Formula, Symmetry, System, Theory, Remark, Result, lab value
In₃.₅Ga₃.₅Te₁₀, "R32, #155", disordered solid solution, r2SCAN+rVV10, -, formation energy from the elements -0.4 eV/atom, -
C10H6N2S2, C2/c, -, r2SCAN+rVV10, -, K0 14 GPa, -
rhombohedral Ga₂O₃(0001) deposited on cubic Si(111), -, -, r2SCAN+rVV10 with HSE06 band edges, -, valence band step from Si to Ga₂O₃ -4.12 eV; conduction band step from Si to Ga₂O₃ -0.598 eV, "the interface of Si with Ga2O3 (amorphous): valence band offset 3.5 eV (Si's edge is the higher, amorphous Ga2O3, by PLD, XPS Kraut method), conduction band offset 0.2 eV (Ga2O3's edge is the higher, amorphous Ga2O3, by PLD, XPS Kraut method)"
MgY2ScC, P4/mmm, -, PET-MAD-S 1.6 (machine-learned potential), without LO-TO splitting, highest Γ-point phonon frequency 412 1/cm, -
orthorhombic Y₃Ag₃In₈, "Immm, #71", -, r2SCAN meta-GGA, -, In 5p electron count per atom (filled states) 2.3; occupied In 5p band center relative to the Fermi level -3.23 eV, -
monoclinic Ca₂BiScO₆, "P2₁/c, #14", -, r2SCAN meta-GGA, -, highest polar LO phonon frequency 686 1/cm, -
orthorhombic In₃P₂As, "Imm2, #44", -, GFN1-xTB (tight binding), -, lowest zone-center optical phonon frequency (negative if imaginary) 39.71 1/cm, -
tetragonal YNi₄Au₈, "I4/mmm, #139", -, r2SCAN meta-GGA, -, 4d-projected local density of states at the Fermi level per eV per yttrium atom 0.27; 3d-projected local density of states at the Fermi level per eV per nickel atom 1.04; 5d-projected local density of states at the Fermi level per eV per gold atom 0.11, -
a-B₅₀N₃₂C₁₈ (mass density 2.855 g cm⁻³), -, -, r2SCAN+rVV10, a learned potential made the glass, modulus of elasticity 424 GPa; mean coordination number (MCN) 3.69; mean bond length ⟨d⟩ 1.559 Å; ΔE_form -0.443 eV/atom; P 6.4 GPa, -
trigonal Sr₃Al₃SiGeNbO₁₄, "P3, #143", -, r2SCAN meta-GGA, -, average volume per atom 13 Å³/atom, -
tetragonal MnPd₄In₃, "P4/mmm, #123", -, r2SCAN meta-GGA, -, Mn 3d electron count per atom (filled states) 5.4; occupied Mn 3d band center relative to the Fermi level -3.51 eV; Pd 4d electron count per atom (filled states) 9.4; occupied Pd 4d band center relative to the Fermi level -3.32 eV; In 5s electron count per atom (filled states) 1.0; occupied In 5s band center relative to the Fermi level -6.68 eV, -
rhombohedral Ta₂Ru₃Sn₂, "R3m, #160", at 300 K, r2SCAN meta-GGA, -, phonon thermal conductivity (κph) 10 W m-1 K-1; phonon thermal conductivity of the isotopically pure crystal 11 W m-1 K-1; lattice thermal conductivity κL for 100 nm grains 6.2 W m-1 K-1; lattice thermal diffusivity αL 4.7 mm²/s; constant-volume heat capacity 2.24 MJ/(m³ K); heat-capacity-weighted anharmonic phonon linewidth as a percentage of frequency 0.56, -